Within DFT-HSE06, Y₃IrO₆ (space group R3̄, No. 148) is found to have a total spin moment of 0.00 μB/formula unit. Ba₂ZnN₂ (space group I4/mmm, No. 139) was studied in r2SCAN+rVV10, where its total spin moment equals 0.00 μB/formula unit. Within DFT-r2SCAN, TiMnFe₄ (space group F4̄3m, No. 216) is found to have a total spin moment of 11.30 μB/formula unit. MnIr₂Co (space group I4̄m2, No. 119) was studied in mBEEF (remark: other calculations of this phase find no net moment), where its total spin moment equals 4.27 μB/formula unit. TiBiSe₂ (space group P6̄m2, No. 187) was studied in DFT-r2SCAN (remark: another spin order may be lower), where its total spin moment equals 0.90 μB/formula unit. Within DFT-r2SCAN, CaLa3Al2 (space group Pmc21) is found to have a total spin moment of 0.31 μB/formula unit. ErMgAu (space group P-62m) was studied in DFT-r2SCAN (remark: 4f moments left out), where its total spin moment equals 0.00 μB/formula unit. Si₄OCl₄ (space group Pm, No. 6) was studied in r2SCAN+D4, where its total spin moment equals 0.00 μB/formula unit. PtSnS₂ (space group P2₁/c, No. 14) was studied in r2SCAN+rVV10, where its total spin moment equals 0.00 μB/formula unit. Within DFT-r2SCAN, GeO (space group P212121) is found to have a total spin moment of 0.00 μB/formula unit. CeSF (space group P6₃/mmc, No. 194) was studied in TM (remark: another spin order may be lower), where its total spin moment equals 1.00 μB/formula unit. Co₂Ag (space group P3̄m1, No. 164) was studied in DFT (LDA) (remark: another spin order may be lower), where its total spin moment equals 3.17 μB/formula unit. FeBe₈Si₇As₁₂P₄ (space group P1, No. 1) was studied in DFT-r2SCAN (remark: the magnetic order is undecided), where its total spin moment equals 4.00 μB/formula unit. Within r2SCAN+rVV10, Ni₂CoO₆ (space group P3̄1m, No. 162) is found to have a total spin moment of 0.00 μB/formula unit. UO (space group Fm-3m) was studied in DFT (LDA), where its total spin moment equals 1.71 μB/formula unit. Sr2MnTcO6 (space group P-3m1) was studied in r2SCAN+U, where its total spin moment equals 0.00 μB/formula unit. brownmillerite Sr₂Co₂O₅ (space group Ima2, No. 46) was studied in rev-vdW-DF2, where its total spin moment equals 1.2 μB/formula unit. rock-salt ZrC was studied in DFT-PBEsol, where its total spin moment equals 0.00 μB/formula unit. Na2UPuN4 (space group P2/m) was studied in DFT-r2SCAN, where its total spin moment equals 4.0 μB/formula unit. Within DFT-r2SCAN, Zr₃C₂ (space group R3̄c, No. 167) is found to have a total spin moment of 0.00 μB/formula unit. Within r2SCAN+rVV10, ZnTiSb₂O₆ (space group P2/c, No. 13) is found to have a total spin moment of 0.00 μB/formula unit. Lu₂RuAl (space group Fm3̄m, No. 225) was studied in DFT-r2SCAN, where its total spin moment equals 0.00 μB/formula unit. Within r2SCAN+U, TmCuO₃ (space group Pnma, No. 62) (remark: 4f moments left out) is found to have a total spin moment of 0.00 μB/formula unit. 1T-Sc2CCl2 (space group P-3m1) was studied in r2SCAN+rVV10, where its total spin moment equals 0.00 μB/formula unit. Within DFT-PBE, Ti₅MoCu₂ (space group I4/mmm, No. 139) is found to have a total spin moment of 0.00 μB/formula unit. KLa₁₆Au₂₄Al₇ (space group Cm, No. 8) was studied in DFT-r2SCAN, where its total spin moment equals 0.00 μB/formula unit. Within DFT-r2SCAN, Zn₄BeO₅ (space group Cc, No. 9) is found to have a total spin moment of 0.00 μB/formula unit. Na2ZnSiO4 (space group Pc) was studied in r2SCAN+rVV10, where its total spin moment equals 0.00 μB/formula unit. Within r2SCAN+rVV10, ScNbTe₄ (space group P3̄m1, No. 164) is found to have a total spin moment of 0.00 μB/formula unit. HfTiRhAg₃ (space group P4mm, No. 99) was studied in v2-sregTM (remark: another spin order may be lower), where its total spin moment equals 0.58 μB/formula unit. Lu₂Fe₂Ga₂C (space group C2/m, No. 12) was studied in DFT-r2SCAN, where its total spin moment equals 0.00 μB/formula unit. Within BEEF-vdW, U2Fe3Sn (space group P63/mmc) (remark: doubtful; another spin order may be lower) is found to have a total spin moment of 1.37 μB/formula unit.